First-principles data

## La5SbS4 (Immm, #71)
r2SCAN+rVV10 results
D(E_F): 0.52 per eV per atom